* gamma-anhydrous calcium sulfate (space group P6₄22, hexagonal): HSE06 lattice constant a 7.000 angstrom, cell parameter along the c axis 6.313 angstrom [expt.: a = 6.97, c = 6.303 Å (γ (soluble anhydrite), hexagonal, may retain under 0.05 H2O)]